formula, space group, method, result
PdAgAu, I4mm, DFT-r2SCAN, palladium 4d density of states at the Fermi energy per eV per palladium atom 0.49; silver 4d density of states at the Fermi energy per eV per silver atom 0.054; gold 5d density of states at the Fermi energy per eV per gold atom 0.098
SrAgSb2, Pnma, r2SCAN+rVV10, strontium 4d density of states at the Fermi energy per eV per strontium atom 0.38; silver 4d density of states at the Fermi energy per eV per silver atom 0.16; antimony 5s density of states at the Fermi energy per eV per antimony atom 0.013; antimony 5p density of states at the Fermi energy per eV per antimony atom 0.73
Ca3Cu7Al2, "R-3m, rhombohedral", DFT-r2SCAN, calcium 3d density of states at the Fermi energy per eV per calcium atom 0.47; copper 3d density of states at the Fermi energy per eV per copper atom 0.075; aluminum 3p density of states at the Fermi energy per eV per aluminum atom 0.38
ordered Ta1.5Nb0.5Co, "Fmm2, orthorhombic", DFT-r2SCAN, tantalum 5d density of states at the Fermi energy per eV per tantalum atom 0.75; niobium 4d density of states at the Fermi energy per eV per niobium atom 0.87; cobalt 3d density of states at the Fermi energy per eV per cobalt atom 0.52
Eu2OI2, Ibam, r2SCAN+rVV10, europium 5d density of states at the Fermi energy per eV per europium atom 0.010; europium 4f density of states at the Fermi energy per eV per europium atom 0.30; oxygen 2p density of states at the Fermi energy per eV per oxygen atom 0.013; iodine 5p density of states at the Fermi energy per eV per iodine atom 0.005
ZrTa4Mo5, "P4/mmm, tetragonal", DFT-r2SCAN, zirconium 4d density of states at the Fermi energy per eV per zirconium atom 0.72; tantalum 5d density of states at the Fermi energy per eV per tantalum atom 0.46; molybdenum 4d density of states at the Fermi energy per eV per molybdenum atom 0.90
Y8AsP3Se4, R-3m, DFT-r2SCAN, yttrium 4d density of states at the Fermi energy per eV per yttrium atom 0.60; arsenic 4s density of states at the Fermi energy per eV per arsenic atom 0.003; arsenic 4p density of states at the Fermi energy per eV per arsenic atom 0.082; phosphorus 3p density of states at the Fermi energy per eV per phosphorus atom 0.067; selenium 4p density of states at the Fermi energy per eV per selenium atom 0.082
Mg4Pd2Sn5, "P2/m, monoclinic", DFT-r2SCAN, palladium 4d density of states at the Fermi energy per eV per palladium atom 0.13; tin 5s density of states at the Fermi energy per eV per tin atom 0.093; tin 5p density of states at the Fermi energy per eV per tin atom 0.47